{"compound": "Y8NiAu2", "space_group": "C2/m", "method": "r²SCAN", "N_4d(EF) of Y in states/(eV·Y atom)": 0.76, "N_3d(EF) of Ni in states/(eV·Ni atom)": 0.38, "N_5d(EF) of Au in states/(eV·Au atom)": 0.075}
{"compound": "HfZrTiNi2Pd2As4", "space_group": "Pm", "method": "r²SCAN", "N_5d(EF) of Hf in states/(eV·Hf atom)": 0.20, "N_4d(EF) of Zr in states/(eV·Zr atom)": 0.29, "N_3d(EF) of Ti in states/(eV·Ti atom)": 0.36, "N_3d(EF) of Ni in states/(eV·Ni atom)": 0.17, "N_4d(EF) of Pd in states/(eV·Pd atom)": 0.062, "N_4s(EF) of As in states/(eV·As atom)": 0.004}
{"compound": "Zn7Al", "space_group": "P-6m2", "method": "r²SCAN", "N_3d(EF) of Zn in states/(eV·Zn atom)": 0.007, "N_3p(EF) of Al in states/(eV·Al atom)": 0.23}
{"compound": "YMn7O12", "space_group": "Im-3", "method": "r²SCAN+U", "N_4d(EF) of Y in states/(eV·Y atom)": 0.018, "N_3d(EF) of Mn in states/(eV·Mn atom)": 0.22, "N_2p(EF) of O in states/(eV·O atom)": 0.10}
{"compound": "TaMoZn4", "space_group": "F-43m", "method": "r²SCAN", "N_5d(EF) of Ta in states/(eV·Ta atom)": 0.45, "N_4d(EF) of Mo in states/(eV·Mo atom)": 0.93, "N_3d(EF) of Zn in states/(eV·Zn atom)": 0.018}
{"compound": "SrAu2Zn", "space_group": "R-3m", "method": "r²SCAN", "N_4d(EF) of Sr in states/(eV·Sr atom)": 0.39, "N_5d(EF) of Au in states/(eV·Au atom)": 0.046, "N_3d(EF) of Zn in states/(eV·Zn atom)": 0.005}
{"compound": "CaLaRh2In4", "space_group": "Amm2", "method": "r²SCAN", "N_3d(EF) of Ca in states/(eV·Ca atom)": 0.23, "N_5d(EF) of La in states/(eV·La atom)": 0.47, "N_4f(EF) of La in states/(eV·La atom)": 0.060, "N_4d(EF) of Rh in states/(eV·Rh atom)": 0.36, "N_5s(EF) of In in states/(eV·In atom)": 0.056, "N_5p(EF) of In in states/(eV·In atom)": 0.31}
{"compound": "Ba2MgAg3", "space_group": "Fmmm", "method": "r²SCAN", "N_5d(EF) of Ba in states/(eV·Ba atom)": 1.06, "N_4d(EF) of Ag in states/(eV·Ag atom)": 0.030}
{"compound": "O-phase Ti2NbAl", "method": "r²SCAN", "N_3d(EF) of Ti in states/(eV·Ti atom)": 0.80, "N_4d(EF) of Nb in states/(eV·Nb atom)": 0.67, "N_3p(EF) of Al in states/(eV·Al atom)": 0.35}
{"compound": "Sc6AsS5", "space_group": "C2/m", "method": "r²SCAN", "N_3d(EF) of Sc in states/(eV·Sc atom)": 0.86, "N_4s(EF) of As in states/(eV·As atom)": 0.004, "N_4p(EF) of As in states/(eV·As atom)": 0.099, "N_3p(EF) of S in states/(eV·S atom)": 0.063}
{"compound": "PdAu5Bi4", "space_group": "I4", "method": "r²SCAN", "N_4d(EF) of Pd in states/(eV·Pd atom)": 0.30, "N_5d(EF) of Au in states/(eV·Au atom)": 0.11, "N_6s(EF) of Bi in states/(eV·Bi atom)": 0.021, "N_6p(EF) of Bi in states/(eV·Bi atom)": 0.64}
{"compound": "Pd3AgAu2", "space_group": "Cmmm", "method": "r²SCAN", "N_4d(EF) of Pd in states/(eV·Pd atom)": 0.57, "N_4d(EF) of Ag in states/(eV·Ag atom)": 0.062, "N_5d(EF) of Au in states/(eV·Au atom)": 0.13}
{"compound": "YZrRuIr", "space_group": "F-43m", "method": "r²SCAN", "N_4d(EF) of Y in states/(eV·Y atom)": 0.13, "N_4d(EF) of Zr in states/(eV·Zr atom)": 0.30, "N_4d(EF) of Ru in states/(eV·Ru atom)": 0.41, "N_5d(EF) of Ir in states/(eV·Ir atom)": 0.29}
{"compound": "LaNi4Al8", "space_group": "I4/mmm", "method": "r²SCAN", "N_5d(EF) of La in states/(eV·La atom)": 0.55, "N_4f(EF) of La in states/(eV·La atom)": 0.076, "N_3d(EF) of Ni in states/(eV·Ni atom)": 0.50, "N_3p(EF) of Al in states/(eV·Al atom)": 0.20}
{"compound": "Mg2Co3P", "space_group": "P63/mmc", "method": "r²SCAN", "N_3d(EF) of Co in states/(eV·Co atom)": 0.49, "N_3p(EF) of P in states/(eV·P atom)": 0.20}
{"compound": "Y2Fe3Sn5", "space_group": "C2/m", "method": "r²SCAN", "N_4d(EF) of Y in states/(eV·Y atom)": 0.46, "N_3d(EF) of Fe in states/(eV·Fe atom)": 0.67, "N_5s(EF) of Sn in states/(eV·Sn atom)": 0.038, "N_5p(EF) of Sn in states/(eV·Sn atom)": 0.17}
{"compound": "Co3PdPt4", "space_group": "Cmmm", "method": "r²SCAN", "N_3d(EF) of Co in states/(eV·Co atom)": 0.74, "N_4d(EF) of Pd in states/(eV·Pd atom)": 0.49, "N_5d(EF) of Pt in states/(eV·Pt atom)": 0.39}
{"compound": "MnAgAu2", "space_group": "I-4m2", "method": "r²SCAN", "N_3d(EF) of Mn in states/(eV·Mn atom)": 0.28, "N_4d(EF) of Ag in states/(eV·Ag atom)": 0.048, "N_5d(EF) of Au in states/(eV·Au atom)": 0.060}
{"compound": "Pd5Au2Bi", "space_group": "I4/mmm", "method": "r²SCAN", "N_4d(EF) of Pd in states/(eV·Pd atom)": 0.45, "N_5d(EF) of Au in states/(eV·Au atom)": 0.14, "N_6s(EF) of Bi in states/(eV·Bi atom)": 0.067, "N_6p(EF) of Bi in states/(eV·Bi atom)": 0.65}
{"compound": "Sc2TaMn5B2", "space_group": "P4/mbm", "method": "r²SCAN", "N_3d(EF) of Sc in states/(eV·Sc atom)": 0.47, "N_5d(EF) of Ta in states/(eV·Ta atom)": 0.28, "N_3d(EF) of Mn in states/(eV·Mn atom)": 0.51, "N_2p(EF) of B in states/(eV·B atom)": 0.099}
{"compound": "PbFeIn2O6", "space_group": "R3", "method": "r²SCAN+U", "N_6s(EF) of Pb in states/(eV·Pb atom)": 0.38, "N_6p(EF) of Pb in states/(eV·Pb atom)": 0.003, "N_3d(EF) of Fe in states/(eV·Fe atom)": 0.16, "N_5s(EF) of In in states/(eV·In atom)": 0.004, "N_5p(EF) of In in states/(eV·In atom)": 0.013, "N_2p(EF) of O in states/(eV·O atom)": 0.13}
{"compound": "PdAl4Si", "space_group": "R-3m", "method": "r²SCAN", "N_4d(EF) of Pd in states/(eV·Pd atom)": 0.080, "N_3p(EF) of Al in states/(eV·Al atom)": 0.25, "N_3p(EF) of Si in states/(eV·Si atom)": 0.17}
{"compound": "Rh5Pt3", "space_group": "Cmmm", "method": "r²SCAN", "N_4d(EF) of Rh in states/(eV·Rh atom)": 1.64, "N_5d(EF) of Pt in states/(eV·Pt atom)": 1.14}
{"compound": "ScCr2Te4", "space_group": "C2/m", "method": "r²SCAN+rVV10", "N_3d(EF) of Sc in states/(eV·Sc atom)": 0.63, "N_3d(EF) of Cr in states/(eV·Cr atom)": 0.52, "N_5s(EF) of Te in states/(eV·Te atom)": 0.021, "N_5p(EF) of Te in states/(eV·Te atom)": 0.16}
{"compound": "LaSc7", "space_group": "Fm-3m", "method": "r²SCAN", "N_5d(EF) of La in states/(eV·La atom)": 0.79, "N_4f(EF) of La in states/(eV·La atom)": 0.28, "N_3d(EF) of Sc in states/(eV·Sc atom)": 1.28}
{"compound": "LaYInGa", "space_group": "F-43m", "method": "r²SCAN", "N_5d(EF) of La in states/(eV·La atom)": 0.51, "N_4f(EF) of La in states/(eV·La atom)": 0.091, "N_4d(EF) of Y in states/(eV·Y atom)": 0.56, "N_5s(EF) of In in states/(eV·In atom)": 0.041, "N_5p(EF) of In in states/(eV·In atom)": 0.25, "N_4s(EF) of Ga in states/(eV·Ga atom)": 0.054}
{"compound": "LaY2S4", "space_group": "Cmcm", "method": "r²SCAN", "N_5d(EF) of La in states/(eV·La atom)": 0.41, "N_4f(EF) of La in states/(eV·La atom)": 0.20, "N_4d(EF) of Y in states/(eV·Y atom)": 0.40, "N_3p(EF) of S in states/(eV·S atom)": 0.033}
{"compound": "SrCaPtAg", "space_group": "Amm2", "method": "r²SCAN", "N_4d(EF) of Sr in states/(eV·Sr atom)": 0.42, "N_3d(EF) of Ca in states/(eV·Ca atom)": 0.25, "N_5d(EF) of Pt in states/(eV·Pt atom)": 0.13, "N_4d(EF) of Ag in states/(eV·Ag atom)": 0.019}
{"compound": "V3RuIr6", "space_group": "P21/m", "method": "r²SCAN", "N_3d(EF) of V in states/(eV·V atom)": 0.67, "N_4d(EF) of Ru in states/(eV·Ru atom)": 0.67, "N_5d(EF) of Ir in states/(eV·Ir atom)": 0.37}
{"compound": "Ca2MgZn4Si3", "space_group": "P-4m2", "method": "r²SCAN", "N_3d(EF) of Ca in states/(eV·Ca atom)": 0.23, "N_3d(EF) of Zn in states/(eV·Zn atom)": 0.010, "N_3p(EF) of Si in states/(eV·Si atom)": 0.26}
{"compound": "Ca3Ni7In2", "space_group": "R-3m", "method": "r²SCAN", "N_3d(EF) of Ca in states/(eV·Ca atom)": 0.25, "N_3d(EF) of Ni in states/(eV·Ni atom)": 0.88, "N_5s(EF) of In in states/(eV·In atom)": 0.072, "N_5p(EF) of In in states/(eV·In atom)": 0.48}
{"compound": "Sr2Mg6Au3", "space_group": "P-62m", "method": "r²SCAN", "N_4d(EF) of Sr in states/(eV·Sr atom)": 0.76, "N_5d(EF) of Au in states/(eV·Au atom)": 0.039}